DFT results

r²SCAN predicts that EuPtTiTe5 (space group P-1) has a density of 6.75 g/cm³, an energy above competing phases of 131 meV/atom and a cohesive energy of 3.82 eV/atom.

r²SCAN predicts that the (01-12) surface of alpha-GaPO4 (space group P3121) (ending in O over O, from the bulk band edges) has a surface electron affinity of 3.00 eV.

the study of a defect (r2SCAN+rVV10, against HSE06's band edges) gives B replacing C in LaCO (space group C2/m, no. 12) a defect's formation energy in mid-gap, under the growth that favours it of 0.66 eV.

r2SCAN+rVV10 gives VTiSe₄ (space group C2/m, no. 12) a resistivity times mean free path along worst axis of 176 ×10⁻¹⁶ Ω m² and a spin polarisation of current of -6 %.

r2SCAN+rVV10 with HSE06 band edges predicts that the Ga vacancy in calcium selenogallate (CaGa₂Se₄) (space group I422, no. 97) has a unpaired electrons (charge -2) of 1 and a unpaired electrons (charge -3) of 0.00.

r²SCAN gives Ni₂CaGe₂ (space group I4/mmm, no. 139) a calculated band gap of 0.00 eV.

HSE predicts that NaY(CO3)2 (space group C2/c) has a calculated band gap of 6.07 eV.

r²SCAN gives KSbP₂S₆ (space group P2₁, no. 4) an energy above hull of 0.0 meV/atom, a cohesive energy of 3.37 eV/atom, a density of 2.69 g/cm³ and a formation energy with spin-orbit coupling of -0.578 eV/atom.

HSE gives a vacancy of O next to interstitial H in InGaZnO4 (space group P2/m) (an ordered alloy) (remark: v_O–H_i(+3) may not be converged) a transition level above valence band (+3/+1) of 1.84 eV and a transition level below conduction band (+3/+1) of 1.14 eV.

r2SCAN+rVV10 gives C19H24Cl2N2O9 (space group P1) a hole mass (at 2° from a) of 4.6 m_e, a hole mass (at 24° from the normal to the ac plane) of 41 m_e and a hole mass (at 12° from [01−1]) of 48 m_e.

r²SCAN predicts that gadolinium monosilicide (GdSi) (space group Pnma, no. 62) has a states at the Fermi level of 0.32 per eV per atom.

r2SCAN+SOC predicts that Zn₆MnZr₂ (space group P-3m1, no. 164) has an orbital moments (spins along [−0.05 −0.10 1], Zr) of -0.003 μB and an orbital moments (spins along a, Zr) of 0.001 μB.

PET-OMat-S (machine-learned potential) gives CaLaYAg (space group P4mm) a volume of 31.4 Å³/atom.

HSE predicts that Cd2GeO4 (space group Fddd) has a calculated least direct gap of 2.86 eV and a calculated band gap with spin-orbit coupling of 2.67 eV. In the lab, Cd2GeO4 (amorphous) shows an optical gap of 3.4 eV.

HSE gives Li replacing Zn in Zn₃MgSe₄ (space group I-42m, no. 121) (4d position, fractional coordinates 0, 0.5, 0.25) (remark: further charges may be stable) a transition level above valence band (+1/-1) of 0.07 eV and a transition level below conduction band (+1/-1) of 2.61 eV.

r2SCAN+rVV10 predicts that Sr₃AsN (space group P2₁/m, no. 11) has a nearest neighbours (Sr–N) of 2.39 Å and a nearest neighbours (Sr–As) of 3.16 Å.

r2SCAN+SOC gives a neutral interstitial He atom in Mo₁₄TaZr (space group Cmmm, no. 65) (pure-element reservoirs, 32-atom supercell) (remark: doubtful: it includes the strain energy of another functional's geometry) a formation energy of 4.73 eV.

r2SCAN+rVV10 gives Ca₆Se₅ (space group C2/m, no. 12) (evaluated at temperature T = 300 K) a frequency below which heat is carried in 100 nm grains (50%) of 78 cm-1 and a frequency below which heat is carried in 100 nm grains (90%) of 136 cm-1.

mBEEF gives Rb2PdSSe (space group Cm) a calculated band gap of 1.49 eV.

GGA-PBEsol gives the (001) surface plane of Bi₂Mg (space group C2/m, no. 12) (8.6 Å thick film) (remark: doubtful) a density of states within about 0.2 eV of the Fermi level of 0.454 states/eV per atom.

phonons at Γ and the response to a field (r2SCAN) gives shirokshinite (Mg₂NaKSi₄O₁₀F₂) a static permittivity, as AMSET was given it of 6.2 and a polar phonon's effective energy of 46 meV.

r²SCAN predicts that Sn₃CoFe₂ (space group Cmmm, no. 65) has a shear modulus of 48.7 GPa, a Young's modulus of 124 GPa, a Poisson ratio of 0.28, a density of 7.99 g/cm³, a hydrostatic bulk modulus of 92.6 GPa and a universal anisotropy index of 0.35.

the Boltzmann equation for a metal (on r2SCAN's electron-phonon coupling, with PBEsol's spin-orbit correction) gives B2 IrSc (spin-orbit: if heavy) a phonon-limited resistivity at 300 K in r2SCAN, with any correction for spin-orbit coupling of 4.73 μΩ cm, a phonon-limited resistivity at 300 K along the best direction in r2SCAN, with any correction for spin-orbit coupling of 4.73 μΩ cm, a ratio of the highest to the lowest resistivity by direction in r2SCAN, with any correction for spin-orbit coupling of 1.00, a mean free path of electrons at 300 K in r2SCAN, with any correction for spin-orbit coupling of 94.4 nm, a Drude lifetime of the electrons at 300 K in r2SCAN, with any correction for spin-orbit coupling of 127.6 fs and a resistivity at 300 K of a square wire 8 nm wide in r2SCAN, with any correction for spin-orbit coupling of 34.9 μΩ cm.

HSE predicts that RhCoRbCl₆ (space group C2, no. 5) has a calculated least direct gap of 3.57 eV.